DFT results

formula, space group, functional, states at Fermi level [per eV per atom]
CaMgPb2, No. 225, DFT (r2SCAN), 0.383
anti-PbO-type CoS, -, DFT (r2SCAN), 0.522